hausmannite (Mn3O4) by r²SCAN+U => magnetization 0.00 T, ferromagnetic stabilization energy relative to the lowest competing magnetic order -44 meV per magnetic atom; vs measured: saturation magnetisation 0.274 T (body-centred tetragonal, 0 K)
Ba2PbS3 (space group P-3m1) by DD-r²SCANH => theoretical Eg 3.19 eV
GePb3 (space group No. 59) by rev-vdW-DF2 (remark: doubtful: it includes the strain energy of another functional's geometry) => formation enthalpy 0.32 eV atom⁻¹
BaNiO3 (space group No. 186) by PBEsol+DMFT => largest paramagnetic-state d-shell local moment at long times 0.000 μB, max. d-shell μ_inst 1.181 μB
YBiS3 (space group No. 11) by r²SCAN+rVV10 => electron band mass 0.70 m_0
AgAu2Bi (space group No. 123) by r2SCAN => lightness (L*) 83, CIELAB a* 3, yellowness (b*) 2, chroma (C*ab) 4
full-Heusler TiMnRh2 by r2SCAN => formation enthalpy -0.76 eV atom⁻¹
Na2O (space group No. 225), holes in the valence band by r²SCAN + SOC (remark: The holes are so heavy that they may hop rather than move in bands, which the calculation assumes) => peak relaxation-time-normalized power factor at room temperature 39 ×10¹⁰ W/(m K² s), peak relaxation-time-normalized power factor at 600 K 47 ×10¹⁰ W/(m K² s), peak relaxation-time-normalized power factor at 900 K 48 ×10¹⁰ W/(m K² s)
TbRhIn (space group No. 189) by r2SCAN => lightness (L*) 75, CIELAB a* -1, yellowness (b*) -6, chroma (C*ab) 6
Ca8RuAg2 (space group No. 8) by r2SCAN => mean Bader basin volume V_Bader of Ca 22.1 Å3, mean Bader basin volume V_Bader of Ru 62.4 Å3, mean Bader basin volume V_Bader of Ag 59.6 Å3
SrMgPd2Ge2 (space group No. 164) by r2SCAN => unscreened intraband plasma energy 5.19 eV, lowest bare plasma energy over all polarisations 2.53 eV, position of the lowest plasmon resonance 13.98 eV, Q_LSP (−ε′/ε″) at 633 nm 0.58, solar absorptance αs (opaque) 40 %, VLT (10 nm film) 49 %
Zr3Te(1 1 0) (space group No. 82), top layer Zr, then Zr and Zr by r2SCAN => surface energy per unit area 1.31 J m-2